trigonal Co1 O2 Zn1 (space group P3m1) by r²SCAN+rVV10 => ρ_calc 5.58 g/cm³, E_compound − E_competing phases 81 meV/atom, E_coh 4.47 eV atom⁻¹
orthorhombic rubidium arsenate (Rb₃AsO₄) (space group Pnma) by r²SCAN+rVV10 => ρ_calc 4.12 g/cm³, E_compound − E_competing phases -187 meV/atom, E_coh 4.03 eV atom⁻¹
hexagonal Hf1 Rh1 Sn1 (space group P-62m) by DFT (r2SCAN) => ρ_calc 11.89 g/cm³, E_compound − E_competing phases 17 meV/atom, E_coh 5.78 eV atom⁻¹, density of states at the Fermi energy 0.24 per eV per atom
cubic La1 Rh1 (space group Pm-3m) by r²SCAN+rVV10 => ρ_calc 8.90 g/cm³, E_compound − E_competing phases 129 meV/atom, E_coh 5.67 eV atom⁻¹, density of states at the Fermi energy 0.63 per eV per atom